Q: What does PBEsol give for MnBAsO (Pmc21) (at 6 GPa)?
A: The longest B bond length in the first coordination shell is 1.379 Å and the volume change is -8.358 %.